formula  space group  experimental value  functional  remark  mean electron effective mass [electron masses]
Be₂Eu₂GeO₇  P4̄2₁m, no. 113  -  r2SCAN  -  40.00
27R-SiC  R3m, no. 160  SiC (phase not stated): electron mass = 0.6 m_e  r2SCAN  -  0.44
InTe  R3m  InTe (tetragonal, I4/mcm): electron mass = 0.09 m_e  r2SCAN+rVV10  -  0.27
NdLi₃Se₃  R3̄, no. 148  -  r2SCAN  -  1.10
W₃AlO₈  P1̄, no. 2  -  r2SCAN+U  -  1.90
fcc Ar  -  electron mass = 0.45 m_e (solid, from Wannier series of methyl iodide impurity, impurity absorption spectra)  LDA  -  0.50
Lu₂Ba₂S₅  Ima2, no. 46  -  PBEsol  -  0.40
Tc₂SeS₃  P1̄, no. 2  -  r2SCAN+rVV10  -  1.50
Cu₂SrSiS₄  I4̄2m, no. 121  -  PBEsol  doubtful  0.49
ReBaH₉  P6₃/mmc, no. 194  -  r2SCAN  -  1.50
Mn₂K₃Cl₂F₅  I4/mmm, no. 139  -  r2SCAN+U  -  0.51
hexagonal HgO  -  -  r2SCAN+rVV10  -  1.20